DFT results

Q: What does r2SCAN+D3 give for Nb3Br8 (R-3m)?
A: The unit cell volume (hexagonal axes, Z = 6) is 1705 Å³.

Task: estimate the r2SCAN0 result for petzite (Ag₃AuTe₂).
Answer: conventional cell volume (Z = 8) 1159 Å³ and volume per atom 24.14 Å³

Q: What does DFT-r2SCAN give for ErFe₃N₄ (P3₁21, trigonal)?
A: The conventional cell volume (Z = 3) is 284.2 Å³.

Q: What does r2SCANh give for phenacite-type germanium nitride?
A: The unit-cell volume is 171.2 Å³ and the number of atoms in the cell is 14.

Task: estimate the PET-MAD-S 1.6 (machine-learned potential) result for B20 AlPt (P213).
Answer: cell volume 116.4 Å³ and number of formula units Z 4

Task: estimate the HSE06+D3(BJ) result for MgCd₂Cl₆ (C2/m, monoclinic).
Answer: unit-cell volume 423.1 Å³, number of atoms in the cell 18 and volume per atom 23.50 Å³

Q: What does PET-OMAD-S (machine-learned potential) give for CuAl (Pm3̄m, cubic)?
A: The unit cell volume (Z = 1) is 25.81 Å³.

Task: estimate the rVV10 result for NbCo (P4/mmm, tetragonal).
Answer: conventional cell volume (2 atoms) 29.06 Å³ and volume per atom 14.53 Å³